At the HSE06+D3(BJ) level, Mo3ReSe8 (space group P-6m2, no. 187) shows a wavenumber of the lowest-lying optical phonon at the Brillouin zone centre (negative if imaginary) of 24.20 cm-1.
At the r2SCAN level, HfThCl8 (space group I-4m2) (+1% biaxial strain in the (110) plane) shows a wavenumber of the lowest-lying optical phonon at the Brillouin zone centre (negative if imaginary) of 35.70 cm-1, an average electronic part of the relative permittivity of 3.793 and an orientationally averaged refractive index in the long-wavelength limit of 1.948.
At the PBEsol level, B2PSb (space group P-4m2) (on the lattice of B2PAs) shows a wavenumber of the lowest-lying optical phonon at the Brillouin zone centre (negative if imaginary) of 189.7 cm-1.
At the r2SCAN level, Co4Si (space group I4/m, no. 87) (uniaxial [001] strain of -1.5%) shows a wavenumber of the lowest-lying optical phonon at the Brillouin zone centre (negative if imaginary) of 181.6 cm-1.
At the PBEsol level, V4Ni (space group C2/m) (-1.5% biaxial strain in the (001) plane) shows a wavenumber of the lowest-lying optical phonon at the Brillouin zone centre (negative if imaginary) of 136.3 cm-1.
According to PBEsol, Ti3Te2Se (space group R32, no. 155) has a wavenumber of the lowest-lying optical phonon at the Brillouin zone centre (negative if imaginary) of 126.5 cm-1.
As measured, MgSiO3 (enstatite, Pbca) at ambient pressure has a thermal conductivity of 4.5 W/(m K) (298 K, average of literature measurements, mostly 20-35 C) and a thermal conductivity of 4.34 W/(m K) (293 K). According to PBEsol, MgSiO3 (space group R32, no. 155) (pressure: 6 GPa) has a wavenumber of the lowest-lying optical phonon at the Brillouin zone centre (negative if imaginary) of 231.4 cm-1, an average lattice thermal conductivity at room temperature of 21.35 W/m-K, an in-plane (⊥ c) lattice thermal conductivity at room temperature of 19.14 W/m-K, a κ_L,c(300 K) of 25.78 W/m-K and a mean κ_lat of the monoisotopic crystal at room temperature of 21.63 W/m-K.
At the r2SCAN level, Ga4PAsSb2 (space group R3m, no. 160) shows a wavenumber of the lowest-lying optical phonon at the Brillouin zone centre (negative if imaginary) of 41.63 cm-1.
According to PBEsol, AgPt6Sb (space group Fm-3m, no. 225) has a wavenumber of the lowest-lying optical phonon at the Brillouin zone centre (negative if imaginary) of 31.03 cm-1.
At the HSE06 level, Pd3Pt2 (space group I4/mmm, no. 139) shows a wavenumber of the lowest-lying optical phonon at the Brillouin zone centre (negative if imaginary) of 63.25 cm-1.
According to MACE-MPA-0 (machine-learned potential), Bi2LaIn2Ag (space group P-3m1, no. 164) has a wavenumber of the lowest-lying optical phonon at the Brillouin zone centre (negative if imaginary) of 35.77 cm-1.
At the PBEsol level, YbCo2 (space group Fd-3m) (+1% biaxial strain in the (001) plane) shows a wavenumber of the lowest-lying optical phonon at the Brillouin zone centre (negative if imaginary) of 116.3 cm-1.